DFT results

Q: What does r²SCAN+rVV10 give for C18H20N2O4S2 (space group P-1, triclinic)?
A: The modulus of the sulfur nuclear quadrupole coupling e²Qq/h is 2.56 MHz and the frequency of the uppermost S NQR line is 1.28 MHz.

Q: What does DFT (r2SCAN) give for TiMnPt2 (space group I4/mmm)?
A: The mean atomic volume is 15.0 Å3/atom.

Q: What does DFT (r2SCAN) give for V3SnC (space group Cmcm, orthorhombic)?
A: The formation energy per atom is -0.34 eV atom⁻¹.

Q: What does r²SCAN+rVV10 with HSE06 band edges give for a Se-on-Si antisite defect in Ba2SiSe4 (space group P2_1/m, monoclinic) (remark: further charges may be stable)?
A: The ZPL energy for electron capture by the -1 charge state is 1.66 eV, the relaxation energy E_rel (electron capture, initial charge -1) is 0.80 eV, the ⟨ħω⟩ (e⁻ capture, initial q = -1) is 17 meV, the lower limit on the Huang–Rhys factor for electron capture by a center of charge -1 is 46.5, the classical electron capture barrier for charge state -1 is 0.23 eV and the free-to-bound emission peak (radiative electron capture, initial q = -1) is 0.86 eV.